First-principles data

PdSb$_{2}$F$_{12}$ (P-1); HSE06; calculated bandgap energy 2.87 eV
RbAtBr$_{4}$ (C2/c); HSE06; calculated bandgap energy 2.81 eV
V$_{2}$Cu$_{5}$O$_{8}$ (P-1); r2SCANh; calculated bandgap energy 0.79 eV
MoVInF$_{6}$ (Ima2); r²SCAN; calculated bandgap energy 0.00 eV
Fe$_{3}$MnO$_{2}$N$_{3}$ (P3m1); r²SCAN; calculated bandgap energy 0.26 eV
ordered CdSn$_{0.5}$Ge$_{0.5}$N$_{2}$ (Pc); HSE06; calculated bandgap energy 1.48 eV
NSe2 (Im-3); r2SCAN+D3(BJ); calculated bandgap energy 0.30 eV
MgCaK$_{2}$As$_{2}$ (P-4m2); r2SCAN+rVV10; calculated bandgap energy 1.70 eV